First-principles data

| Crystal | Space group | System | Functional | Remark | Result |
|---|---|---|---|---|---|
| HfZrGa2 intermetallic | I41md | - | r2SCAN meta-GGA | - | C11 213 GPa; C12 93.3 GPa; C13 65.5 GPa; C33 284 GPa; C44 71.1 GPa; C66 142 GPa |
| Ca8ZnCo3Si8O28 | P-4 | - | r2SCAN+U | - | volume 13 Å³/atom |
| C2H6Br2SSe | P21/c | - | r2SCAN+rVV10 | - | energy above the ground-state hull 8 meV atom⁻¹; E_coh 3.38 eV atom⁻¹; ρ 2.81 g/cm3 |
| Er5Si3 | P63/mcm | - | r2SCAN meta-GGA | - | EFG Vzz (Si) 2.97 ×10²¹ V/m²; quadrupole asymmetry parameter for silicon 0.09 |
| silver bismuth fluoride AgBiF4 | Pmn21 | - | AM05 | doubtful: it includes the strain energy of another functional's geometry | ΔEf -1.9 eV atom⁻¹ |
| La4PTe2Se | P2/m | - | r2SCAN+rVV10 | - | modulus of rigidity (G) 36.2 GPa; elastic modulus 92.0 GPa; Poisson's ratio (μ) 0.27; ρ 6.22 g/cm3; bulk modulus of elasticity 67.0 GPa; universal anisotropy index A^U 1.9 |
| yttrium bismuth manganese oxide YBi2MnO6 | P1 | - | r2SCAN+U and HSE06 | signs depend on the cell's orientation | piezoelectric tensor component e21 1.31 C/m2; piezoelectric tensor component e22 1.65 C/m2; piezoelectric tensor component e23 0.29 C/m2; piezoelectric tensor component e24 -0.06 C/m2; piezoelectric tensor component e25 0.18 C/m2; piezoelectric tensor component e26 -0.73 C/m2 |
| ZnPb4Te2Se3 | Cm | - | PET-OMat-S (machine-learned potential) | without LO-TO splitting | ω_max(Γ) 160 cm⁻¹ |
| ilmenite-type AgBiO3(10-11) surface | - | outermost layer a half-occupied layer of Ag, subsurface O | r2SCAN meta-GGA | - | work function 6.4 eV |
| NdZnIn intermetallic | P63/mmc | - | r2SCAN meta-GGA | - | ε1 at 633 nm 1.8; absorptive part ε2 of the complex permittivity for 633 nm light 13 |
| TaWIr2 intermetallic | Pmmm | - | r2SCAN meta-GGA | - | electronic DOS at the Fermi energy 0.60 per eV per atom |
| Ti2GaC MAX phase | - | - | DFT-LDA | - | DOS within ~0.4 eV of EF 0.380 states/eV per atom |